Compound; Symmetry; System; Method; Remark; Result
K2In; P6/mmm; -; r2SCAN; doubtful; average nearest-neighbor distance 3.518 Å
RbAu2AsS4(001) surface; I222; 8.6 Å thick film; HSE06; -; "average nearest-neighbor distance 2.386 Å; separation of the film's two opposite outermost atomic planes 7.598 Å; min. internuclear distance 2.191 Å"
Cu4Sn; I4/m; (001) plane strained biaxially by +1.6%, remaining dimensions unchanged; r2SCAN; -; "average nearest-neighbor distance 2.588 Å; minimum distance from Sn to its nearest neighbors 2.689 Å; maximum distance from Sn to its first-shell neighbors 2.741 Å"
K2SrPbI6; Fm-3m; cell parameters taken from K2CaPbI6; HSE06; -; "average nearest-neighbor distance 3.378 Å; average Sr-site bond length (6 nearest neighbors) 3.144 Å"
LaSBr; Pmmn; cell parameters taken from DySBr; rVV10; -; "average nearest-neighbor distance 2.867 Å; average La-site bond length (6 nearest neighbors) 2.881 Å"
NiMo5Ir2; P-4m2; cell parameters taken from TiMo5Ir2; r2SCAN; -; "average nearest-neighbor distance 2.522 Å; average Ni-site bond length (14 nearest neighbors) 2.871 Å"
Sc5C(11-20) surface; R-3m; 9.8 Å thick film; r2SCAN; -; "average nearest-neighbor distance 2.638 Å; separation of the film's two opposite outermost atomic planes 8.182 Å; min. internuclear distance 2.143 Å"
In8O8Te3S; P4/mmm; cell parameters taken from Bi8O8Te3S; PBEsol; -; "average nearest-neighbor distance 2.454 Å; average In-site bond length (4 nearest neighbors) 2.219 Å"
YMn2Si(11-20) surface; R3m; 7.7 Å thick film; PBEsol; doubtful; "average nearest-neighbor distance 2.394 Å; separation of the film's two opposite outermost atomic planes 6.082 Å; min. internuclear distance 2.162 Å"
FeCo2Ni; P4/mmm; cell parameters taken from WCo2Ni; PBEsol; -; "average nearest-neighbor distance 2.501 Å; average Fe-site bond length (12 nearest neighbors) 2.519 Å"
BaPt4Cd; F-43m; cell parameters taken from BaPt4In; r2SCAN; -; "average nearest-neighbor distance 2.902 Å; average Cd-site bond length (16 nearest neighbors) 3.267 Å"
Fe7Co(100) surface; I4/mmm; 4.0 Å thick film; r2SCAN; -; "average nearest-neighbor distance 2.393 Å; separation of the film's two opposite outermost atomic planes 2.280 Å; min. internuclear distance 2.322 Å"
Y4RuPt3; P4/mmm; (110) surface, 12.1 Å film; r2SCAN; -; "average nearest-neighbor distance 2.898 Å; separation of the film's two opposite outermost atomic planes 9.867 Å; min. internuclear distance 2.748 Å"
MgSc2Al; Fm-3m; on the lattice of MgY2Al; r2SCAN; -; "average nearest-neighbor distance 3.191 Å; average Sc-site bond length (8 nearest neighbors) 3.191 Å"
MnFe14Si; Cmmm; +2.25% uniaxial strain along [100], other dimensions held; PBEsol; -; "average nearest-neighbor distance 2.420 Å; minimum distance from Si to its nearest neighbors 2.426 Å; maximum distance from Si to its first-shell neighbors 2.431 Å"
V6C3N; R3; cell parameters taken from Ta6C3N; r2SCAN; -; "average nearest-neighbor distance 2.142 Å; average V-site bond length (4 nearest neighbors) 2.179 Å"